{"formula": "triclinic NiPdP₄", "sg": "P1̄", "xc": "r²SCAN+D4", "magnetic moment per formula unit [μB]": 0.00}
{"formula": "rhombohedral Ti₂VCN₂", "sg": "R3m", "xc": "DFT (r2SCAN)", "magnetic moment per formula unit [μB]": 0.00}